Crystal & Space group & Method & Result \\
\hline
triclinic Lu4 O12 Zr3 & P$\bar{1}$ & r2SCAN & minimum Zr–O interatomic distance 2.06 Å; minimum Lu–O interatomic distance 2.15 Å \\
cubic Cl6 Cs2 Na1 P1 & Fm$\bar{3}$m & r2SCAN+rVV10 & minimum P–Cl interatomic distance 2.42 Å; minimum Na–Cl interatomic distance 2.73 Å; minimum Cs–Cl interatomic distance 3.65 Å \\
hexagonal Au1 Ca3 Ga3 Ge2 & P$\bar{6}$2m & r2SCAN & minimum Ga–Ge interatomic distance 2.72 Å; minimum Au–Ga interatomic distance 2.77 Å; minimum Ca–Au interatomic distance 2.98 Å \\
monoclinic Nb1 Rb1 S6 & Cc & r2SCAN+rVV10 & d$_{NN}$(S–S) 2.05 Å; minimum Nb–S interatomic distance 2.50 Å; minimum Rb–S interatomic distance 3.35 Å \\
HfCoSn & F-43m & r2SCAN & minimum Co–Sn interatomic distance 2.65 Å; minimum Hf–Co interatomic distance 2.65 Å \\
cubic Cu1 O4 Pd2 & Fd$\bar{3}$m & r2SCAN & minimum Cu–O interatomic distance 1.99 Å; minimum Pd–O interatomic distance 2.08 Å \\
tetragonal Ba1 Co1 Ge1 Zn2 & P4/mmm & r2SCAN & minimum Co–Ge interatomic distance 2.27 Å; minimum Co–Zn interatomic distance 2.38 Å; minimum Ba–Zn interatomic distance 3.29 Å \\
KCeGaS4 & P21/m & r2SCAN+rVV10 & minimum Ga–S interatomic distance 2.22 Å; minimum Ce–S interatomic distance 2.73 Å; minimum K–S interatomic distance 3.09 Å \\
tetragonal Al3 Hf2 & P4/m & r2SCAN & minimum Hf–Al interatomic distance 2.78 Å; d$_{NN}$(Al–Al) 2.83 Å \\
orthorhombic Fe1 O41 V16 & Pmm2 & r2SCAN+U+rVV10 & minimum V–O interatomic distance 1.57 Å; minimum Fe–O interatomic distance 1.73 Å \\
orthorhombic Ir6 Rh1 W5 & Immm & r2SCAN & minimum W–Ir interatomic distance 2.73 Å; minimum Rh–Ir interatomic distance 2.75 Å \\
triclinic C$_{14}$H$_{16}$ & P$\bar{1}$ & r2SCAN+rVV10 & minimum C–H interatomic distance 1.08 Å; d$_{NN}$(C–C) 1.34 Å \\
orthorhombic Mn2 Si5 Ti4 & Ibam & r2SCAN & minimum Mn–Si interatomic distance 2.41 Å; minimum Ti–Si interatomic distance 2.45 Å; d$_{NN}$(Si–Si) 2.46 Å \\
monoclinic Al1 In2 Sr2 & C2/m & r2SCAN & minimum In–Al interatomic distance 2.84 Å; minimum Sr–In interatomic distance 3.40 Å \\
orthorhombic Au1 Cd1 Rb1 Se2 & Cmme & r2SCAN+rVV10 & minimum Au–Se interatomic distance 2.43 Å; minimum Cd–Se interatomic distance 2.71 Å; minimum Rb–Se interatomic distance 3.52 Å \\
hexagonal B2 K3 O12 Ta3 & P$\bar{6}$2m & r2SCAN & minimum B–O interatomic distance 1.37 Å; minimum Ta–O interatomic distance 1.94 Å; minimum K–O interatomic distance 2.78 Å \\
K3Ca2TcO6 & C2/m & r2SCAN & minimum Tc–O interatomic distance 1.98 Å; minimum Ca–O interatomic distance 2.32 Å; minimum K–O interatomic distance 2.63 Å \\
orthorhombic Ba4 P5 Pt5 & Cmcm & r2SCAN & d$_{NN}$(P–P) 2.38 Å; minimum Pt–P interatomic distance 2.39 Å; minimum Ba–Pt interatomic distance 3.26 Å \\
hexagonal Cu1 Ge1 & P6$_{3}$/mmc & r2SCAN & d$_{NN}$(Cu–Cu) 2.44 Å; minimum Cu–Ge interatomic distance 2.51 Å \\
orthorhombic I1 La1 Te1 & Pmmn & r2SCAN+rVV10 & minimum La–I interatomic distance 3.19 Å; minimum La–Te interatomic distance 3.20 Å \\
tetragonal Co1 Ir8 & I4/mmm & r2SCAN & minimum Co–Ir interatomic distance 2.69 Å; d$_{NN}$(Ir–Ir) 2.69 Å \\
PuMg2Bi2 & P-3m1 & r2SCAN+rVV10 & minimum Mg–Bi interatomic distance 2.90 Å; minimum Pu–Bi interatomic distance 3.31 Å \\
SrAg2SnSe2S2 & C2 & r2SCAN+rVV10 & minimum Sn–S interatomic distance 2.40 Å; minimum Ag–S interatomic distance 2.53 Å; minimum Sn–Se interatomic distance 2.53 Å; minimum Ag–Se interatomic distance 2.55 Å; minimum Sr–S interatomic distance 3.20 Å \\
C2/c clinoferrosilite (FeSiO$_{3}$) & - & r2SCAN+U & minimum Si–O interatomic distance 1.61 Å; minimum Fe–O interatomic distance 1.98 Å \\
tetragonal As1 Nb1 & I4$_{1}$md & r2SCAN & minimum Nb–As interatomic distance 2.62 Å \\
monoclinic F3 H2 Hg1 & P2$_{1}$/m & r2SCAN+rVV10 & minimum H–F interatomic distance 0.98 Å; minimum Hg–F interatomic distance 2.22 Å \\
cubic Ge1 Sc6 Zn23 & Fm$\bar{3}$m & r2SCAN & d$_{NN}$(Zn–Zn) 2.51 Å; minimum Sc–Ge interatomic distance 2.63 Å \\
RbAgI3 & Cmc21 & r2SCAN+rVV10 & minimum Ag–I interatomic distance 2.74 Å; minimum Rb–I interatomic distance 3.63 Å \\
trigonal Ag1 Am1 P2 Zn1 & P3m1 & r2SCAN & minimum Ag–P interatomic distance 2.52 Å; minimum Zn–P interatomic distance 2.52 Å; minimum Am–P interatomic distance 2.86 Å \\
KCeCu2F8 & I422 & r2SCAN+U & minimum Cu–F interatomic distance 1.90 Å; minimum Ce–F interatomic distance 2.38 Å; minimum K–F interatomic distance 2.64 Å \\
Mg11Pd4In9 & Cmmm & r2SCAN & minimum Mg–Pd interatomic distance 2.70 Å; minimum Pd–In interatomic distance 2.88 Å; minimum Mg–In interatomic distance 2.98 Å \\
tetragonal Ga2 Ti2 W1 & P4/mbm & r2SCAN & d$_{NN}$(Ga–Ga) 2.43 Å; minimum Ti–Ga interatomic distance 2.53 Å; minimum W–Ga interatomic distance 2.66 Å \\